Calculations on orthorhombic MgNi₂O₃ in Immm with r2SCAN+U and HSE06 yield a static k value of 10.7.
Calculations on monoclinic Mg₃CdSSeTe₂ in Cm (at 4 gigapascals) with r2SCAN yield a static k value of 7.3.
With r2SCAN, we obtain for orthorhombic KBi(SO₄)Cl₂ in P2₁2₁2₁ a static k value of 11.7.
With PBEsol, we obtain for monoclinic MgAl₂SeS₃ in Cm a static k value of 7.7.
With r2SCAN, we obtain for orthorhombic MgSiP₂ (magnesium silicon phosphide) in Pna2₁ a static k value of 10.1.
With r2SCAN and r2SCAN+rVV10, we obtain for tetragonal AgCd₂AlTe₄ in I4̄2m a static k value of 10.1.
Calculations on rhombohedral AlScIn₂N₄ in R3̄m with PBEsol yield a static k value of 38.1.
With r2SCAN, we obtain for orthorhombic As₂O₃ (arsenic trioxide) in Fdd2 a static k value of 5.7. Measurements on As2O3 (senarmontite type, Fd-3m) find a static permittivity of 3.3.
Calculations on triclinic Sr₃Ge₂B₆O₁₆ in P1̄ with r2SCAN yield a static k value of 8.4.
With r2SCAN, we obtain for trigonal Ca₄Ta₂O₉ in P3̄c1 a static k value of 12.5. Experimentally, Ca4Ta2O9 (phase not stated) has a static permittivity of 22 (ceramic, at microwave frequency).
Calculations on WO3 in P21/c with r2SCAN yield a static k value of 35.6. Experiment gives WO3 (monoclinic, P21/c) a static permittivity of 1000 (298 K, approximate value).
Calculations on monoclinic HgZn₂Te₃ in Cc with r2SCAN and r2SCAN+rVV10 yield a static k value of 13.4.